## rock-salt ScN (Fm-3m), C on N's site
r²SCAN with HSE06 band edges results
E(-1/0) - E_VBM: 0.00 eV
E_CBM - E(-1/0): 0.92 eV

## Al4InPd5 (P4/mmm)
r²SCAN results
ħω_p (intraband, unscreened): 7.50 eV
lowest principal unscreened plasma frequency: 6.68 eV
ħω of the lowest plasmon: 17.10 eV
plasmonic figure of merit −ε′/ε″ at 633 nm: 2.4
solar energy absorption of an opaque layer: 28 %
VLT (10 nm film): 59 %

## In3GaP4 (P-43m), gap: own, wavelength: 193, period: 100, width: 30, height: 150
r²SCAN with the gap of VASP's r²SCAN+rVV10, with independent particles results
thin-film refractive index (n) at λ = 193 nm: 1.55
film extinction coefficient at 193 nm: 2.77

## VBr2 (P-3m1), neutral vacancy on the Br sublattice, 27-atom cell
rVV10 results
remark: not the ground state
net spin magnetization integrated over the cell: 28 μ_B
maximum local spin moment: 2.800 μ_B

## CaHf3Zr2N6 (C2/m)
r²SCAN results
46 component of the elastic stiffness tensor in Voigt notation: -8.6 GPa

## Cr2ScYB8 (Pmc21)
r²SCAN results
d ln μ/d ln V of the magnetic moment μ: 2.27
bulk modulus under hydrostatic loading: 207 GPa

## Pt2MoWTa4 (Amm2)
HSE06 results
calculated energy band gap: 0.00 eV

## CaPt (P63/mmc)
r²SCAN results
bulk modulus: 72 GPa

## NbC(100) grown on FePt(101), coincidence cell 2
r²SCAN+rVV10 results
work of interfacial separation: 2.61 J/m2
minimum distance across the interface d_min: 2.04 angstrom
work function difference (film minus the substrate): -1.07 eV

## Fe2Ca2O5 (Fmmm)
r²SCAN+U results
ΔHf: -2.43 eV per atom
observed: Fe2Ca2O5 (Pnma): formation enthalpy -2130.1 kJ/mol (298 K)

## Ru(TeO3)2 (P21/c)
r²SCAN shifted to the HSE06 gap results
calculated onset–gap separation (E_onset − E_gap): 0.05 eV
direct-transition absorption onset at α = 10 × 10⁴ cm⁻¹: 3.07 eV
direct-transition absorption coefficient α(589 nm): 0.24 per μm
ideal solar cell efficiency for a 0.5 μm thick absorber with direct absorption only: 16.9 %

## BaSc3(BO3)4 (R32)
r²SCAN results
d ln μ/d ln V of the magnetic moment μ: 0.60
bulk modulus under hydrostatic loading: 124 GPa

## wurtzite BeSe, vacancy on the Se sublattice
r²SCAN with HSE06 band edges results
remark: further charges may be stable
zero-phonon line energy E_ZPL for capture of an electron by the defect with charge +1: 2.41 eV
structural relaxation energy after a defect of charge +1 captures an electron: 0.82 eV
average phonon energy for electron capture in charge state +1: 31 meV
Huang–Rhys factor (lower bound) for electron capture in the +1 charge state: 26.1
classical electron capture barrier ΔEb (initial charge +1): 0.77 eV
luminescence band maximum for radiative capture of an electron by the defect with charge +1: 1.59 eV

## Mo2N3 (Cm)
r²SCAN results
44 component of the elastic stiffness tensor in Voigt notation: 147 GPa
55 component of the elastic stiffness tensor in Voigt notation: 153 GPa
66 component of the elastic stiffness tensor in Voigt notation: 180 GPa
15 component of the elastic stiffness tensor in Voigt notation: 6.2 GPa
25 component of the elastic stiffness tensor in Voigt notation: 0.2 GPa
35 component of the elastic stiffness tensor in Voigt notation: 2.5 GPa

## In5S5Cl (P21/m)
r²SCAN results
average QTAIM charge of In: 1.13 e
average QTAIM charge of S: -0.99 e
average QTAIM charge of Cl: -0.71 e

## PdBaSbO6 (P312)
r²SCAN results
remark: metallic, and in good metals electrons carry most of the heat
Pugh's ductility index (B/G): 4.05
longitudinal elastic wave velocity (vl): 4.77 km/s
vt: 2.06 km/s
Debye-averaged speed of sound: 2.32 km/s
Debye temperature (ΘD): 277 K
κ_min: 0.79 W/m·K